Calculated properties

r²SCAN+rVV10 with HSE06 band edges predicts that a BaSb2O6(10-12)/Bi2TeO6(010) junction has a ΔEv (film relative to the substrate) of -0.84 eV and a ΔEc (film relative to the substrate) of 1.06 eV.
r²SCAN+rVV10 with HSE06 band edges gives a BAs(100)/MgO(100) junction a ΔEv (film relative to the substrate) of 4.10 eV and a ΔEc (film relative to the substrate) of -0.837 eV.
r²SCAN+rVV10 with HSE06 band edges gives a BaGeF6(01-12)/GaAs(110) junction a ΔEv (film relative to the substrate) of -5.96 eV and a ΔEc (film relative to the substrate) of 1.29 eV.
r²SCAN+rVV10 with HSE06 band edges predicts that a SrO(100)/tetragonal BaTiO3(100) junction has a ΔEv (film relative to the substrate) of 0.18 eV and a ΔEc (film relative to the substrate) of 1.67 eV.
r²SCAN+rVV10 with HSE06 band edges predicts that R-3c Cr2O3(01-12) on P63mc ZnO(10-10) has a ΔEv (film relative to the substrate) of -0.14 eV and a ΔEc (film relative to the substrate) of 1.88 eV.
r²SCAN+rVV10 with HSE06 band edges predicts that Cmce BaSiN2(010) on P43212 SiO2(101) has a ΔEv (film relative to the substrate) of 3.57 eV and a ΔEc (film relative to the substrate) of 0.115 eV.
r²SCAN+rVV10 with HSE06 band edges gives an AlGaN2(010) [wurtzite (10-10)]/GeS(100) junction a ΔEv (film relative to the substrate) of -1.61 eV and a ΔEc (film relative to the substrate) of 1.09 eV.
r²SCAN+rVV10 with HSE06 band edges gives a rhombohedral Ga2O3(0001)/WS2(0001) junction a ΔEv (film relative to the substrate) of -1.49 eV and a ΔEc (film relative to the substrate) of 1.64 eV.
r²SCAN+rVV10 with HSE06 band edges predicts that a ZrCoBi(110)/GaSb(110) junction has a ΔEv (film relative to the substrate) of -0.20 eV and a ΔEc (film relative to the substrate) of 0.49 eV.
r²SCAN+rVV10 with HSE06 band edges gives a Ba4As2O(101)/Ga3PO7(11-20) junction a ΔEv (film relative to the substrate) of 3.63 eV and a ΔEc (film relative to the substrate) of -0.704 eV.
r²SCAN+rVV10 with HSE06 band edges gives a KF(100)/monoclinic BiVO4(010) junction a ΔEv (film relative to the substrate) of -2.12 eV and a ΔEc (film relative to the substrate) of 3.14 eV.
r²SCAN+rVV10 with dielectric-dependent hybrid r²SCAN band edges predicts that a CuInS2(110)/ZnSnP2(110) junction (remark: not checked against measurements) has a ΔEv (film relative to the substrate) of -0.05 eV and a ΔEc (film relative to the substrate) of -0.68 eV.
r²SCAN+rVV10 with HSE06 band edges predicts that a NbO2(100)/cubic C(110) junction has a ΔEv (film relative to the substrate) of -0.84 eV and a ΔEc (film relative to the substrate) of -4.63 eV.
r²SCAN+rVV10 with HSE06 band edges gives an InGaO3(11-20)/PtAs2(100) junction a ΔEv (film relative to the substrate) of -2.64 eV and a ΔEc (film relative to the substrate) of -0.06 eV.
r²SCAN+rVV10 with HSE06 band edges gives a BiOI(001)/Ge(100) junction a ΔEv (film relative to the substrate) of -2.72 eV and a ΔEc (film relative to the substrate) of -1.38 eV.
r²SCAN+rVV10 with HSE06 band edges predicts that I4/mmm Sr2ZnN2(001) on Fm-3m MgSe(100) has a ΔEv (film relative to the substrate) of -0.67 eV and a ΔEc (film relative to the substrate) of -1.58 eV.
r²SCAN+rVV10 with HSE06 band edges predicts that a WO3(001)/tetragonal HfO2(001) junction has a ΔEv (film relative to the substrate) of -1.25 eV and a ΔEc (film relative to the substrate) of -5.89 eV.
r²SCAN+rVV10 with HSE06 band edges gives F-43m GaP(100) on Cm InGa3N4(010) [wurtzite (11-20)] a ΔEv (film relative to the substrate) of 0.604 eV and a ΔEc (film relative to the substrate) of 0.629 eV.
r²SCAN+rVV10 with HSE06 band edges gives I4/m Ba2CaWO6(112) on P21/m TiS3(001) a ΔEv (film relative to the substrate) of -2.86 eV and a ΔEc (film relative to the substrate) of 0.30 eV.
r²SCAN+rVV10 with HSE06 band edges predicts that a TmOI(001)/Si(100) junction (remark: 4f levels left out) has a ΔEv (film relative to the substrate) of -1.32 eV and a ΔEc (film relative to the substrate) of 1.58 eV.
r²SCAN+rVV10 with HSE06 band edges gives an AgCl(110)/BAs(110) junction a ΔEv (film relative to the substrate) of -1.13 eV and a ΔEc (film relative to the substrate) of -0.528 eV.
r²SCAN+rVV10 with HSE06 band edges gives a Nb2O5(001)/Cu2MgSiS4(010) junction a ΔEv (film relative to the substrate) of -2.72 eV and a ΔEc (film relative to the substrate) of -1.72 eV.
r²SCAN+rVV10 with HSE06 band edges predicts that a hexagonal BN(0001)/HfS2(0001) junction has a ΔEv (film relative to the substrate) of 0.470 eV and a ΔEc (film relative to the substrate) of 4.14 eV.
r²SCAN+rVV10 with HSE06 band edges predicts that a monoclinic Al2O3(100)/CuBS2(110) junction has a ΔEv (film relative to the substrate) of -1.64 eV and a ΔEc (film relative to the substrate) of 2.26 eV.
r²SCAN+rVV10 with HSE06 band edges gives a MgCl2(0001)/MoO3(100) junction a ΔEv (film relative to the substrate) of 0.601 eV and a ΔEc (film relative to the substrate) of 4.40 eV.
r²SCAN+rVV10 with HSE06 band edges predicts that a V2Se9(110)/AgIn5Se8(001) junction has a ΔEv (film relative to the substrate) of 0.222 eV and a ΔEc (film relative to the substrate) of 0.575 eV.
r²SCAN+rVV10 with HSE06 band edges predicts that a cubic CdS(110)/MoSe2(0001) junction has a ΔEv (film relative to the substrate) of -1.05 eV and a ΔEc (film relative to the substrate) of -0.34 eV.
r²SCAN+rVV10 with HSE06 band edges predicts that a tetragonal ZrO2(100)/Sr2SnS4(100) junction has a ΔEv (film relative to the substrate) of -0.861 eV and a ΔEc (film relative to the substrate) of 1.25 eV.
r²SCAN+rVV10 with HSE06 band edges gives P21/m PbTi3O7(100) on F-43m LuNiSb(110) a ΔEv (film relative to the substrate) of -2.80 eV and a ΔEc (film relative to the substrate) of 0.14 eV.
DFT-HSE06 predicts that F-43m ZnSe(110) on P-4m2 AlInP2(100) [zincblende (110)], fit 3 (remark: this method missed its lab check) has a ΔEv (film relative to the substrate) of -0.51 eV and a ΔEc (film relative to the substrate) of -0.34 eV.
r²SCAN+rVV10 with HSE06 band edges gives Fm-3m NaI(100) on F-43m LiZnN(100) a ΔEv (film relative to the substrate) of -1.72 eV and a ΔEc (film relative to the substrate) of 0.84 eV.
r²SCAN+rVV10 with HSE06 band edges gives Fd-3m MgAl2O4(111) on Pnma LaBO3(011) a ΔEv (film relative to the substrate) of 0.08 eV and a ΔEc (film relative to the substrate) of 0.62 eV.